Simulation summary

Compound  Space group  Functional  Unit-cell volume [Å³]  Number of atoms in the cell
Re₃B  Cmcm, orthorhombic  HSEsol  192.2  16